First-principles data

formula  space group  case  theory  remark  result
orthorhombic Pd3Ge  Cmcm  -  r2SCAN  -  electric field gradient V_zz at Ge 6.87 ×10²¹ V/m²; (V_xx − V_yy)/V_zz at the Ge site 0.06; Ge NQCC (absolute value) 32.5 MHz; highest Ge NQR frequency 5.42 MHz
AgCuAl2S4  I-42m  at 600 K  r2SCAN  -  κ_L along a 2.0 W m⁻¹ K⁻¹; lattice contribution to the b-axis thermal conductivity 2.0 W m⁻¹ K⁻¹; κ_lat (c axis) 0.90 W m⁻¹ K⁻¹
orthorhombic La2Rh3Al9  Cmcm  -  r2SCAN  -  resistivity × MFP, worst axis 40.9 ×10⁻¹⁶ Ω m²
AlV3O9  C2/c  holes  r2SCAN+SOC  The holes are so heavy that they may hop rather than move in bands, which the calculation assumes  Seebeck coefficient S at T = 900 K and doping concentration 1e+18 cm⁻³ 816 μV K⁻¹; Seebeck coefficient S at T = 900 K and doping concentration 1e+19 cm⁻³ 618 μV K⁻¹; Seebeck coefficient S at T = 900 K and doping concentration 1e+20 cm⁻³ 420 μV K⁻¹; Seebeck coefficient S at T = 900 K and doping concentration 1e+21 cm⁻³ 220 μV K⁻¹
Rb2Zn(H2P2O7)2·2H2O  P-1  -  HSE06  -  ε_inf 2.27; real part of the refractive index 1.51; Δn 0.033; below-bandgap Fresnel reflectance 0.041; clamped-ion polarisability 26.3 Å³ per formula unit
AgZrTiS4  Imm2  -  HSE06  -  magnitude of the largest Ti magnetic moment within atomic spheres 0.81 μB
CH5O3P  P21/c  -  r2SCAN+rVV10  -  E above hull 0.0 meV/atom; energy of cohesion 4.24 eV atom⁻¹; calculated density 1.73 g/cm³
tellurite (TeO2)  -  at 600 K  r2SCAN+rVV10  -  median mean free path (MFP) of heat-conducting phonons 11 nm; median v_g of heat-carrying phonons 2.0 km s⁻¹; τ_median of heat-conducting phonons 5.1 ps